## Cd7S2Se2Te3 in R3m
GGA-PBEsol results
elastic stiffness coefficient c44: 12.68 GPa
Poisson's ratio ν_H in the Hill approximation: 0.361
longitudinal wave speed c_L in a polycrystal: 3.479 km s⁻¹
transverse sound velocity v_t of the polycrystalline aggregate: 1.622 km s⁻¹
Debye characteristic temperature from elastic data: 175.8 K

## Ti4ZrN4 in I4/m, -1.5% biaxial strain in the (001) plane
r²SCAN results
lowest optical phonon frequency at Γ (imaginary shown as negative): 188.9 cm⁻¹

## RuRh6Pt in P4/mmm
r²SCAN results
reflection dip wavelength λ_dip: 400 nm
reflectance at the dip: 75 %

## Mg6Pt5Ag in P2/m
r²SCAN results
Drude plasma energy ħΩ_p: 5.95 eV
√⟨v_F²⟩: 9.89 ×10⁵ m/s
ρ_0 × λ: 14.8 ×10⁻¹⁶ Ω m²
minimum plasma energy ħω_p: 5.22 eV
maximum Drude plasma frequency: 6.77 eV
resistivity–mean free path product along the best axis: 11.8 ×10⁻¹⁶ Ω m²

## Rb5CuO2Te in P4/mmm
r2SCAN+rVV10 results
Rb root mean square displacement (1D RMSD) at 298 K: 0.166 angstrom
Cu root mean square displacement (1D RMSD) at 298 K: 0.123 angstrom
O root mean square displacement (1D RMSD) at 298 K: 0.139 angstrom
Te root mean square displacement (1D RMSD) at 298 K: 0.148 angstrom

## RbSrMnI5 in C2/c
r2SCAN+U+rVV10 results
average Bader charge of Rb: 0.85 e
average Bader charge of Sr: 1.55 e
average Bader charge of Mn: 1.18 e
average Bader charge of I: -0.72 e

## bcc Ta(110)/hexagonal CaTa4O11(11-20)
r2SCAN+rVV10 with HSE06 band edges results
remark: this method failed a lab check: a barrier's change between two metals on one substrate
E_c − E_F at the interface: 0.914 eV
E_F − E_v at the interface: 4.04 eV

## Fe5Pd6Au in Immm
r²SCAN results
(ρλ)_max (worst transport axis): 14.7 ×10⁻¹⁶ Ω m²
degree of spin polarization of the current: 77 %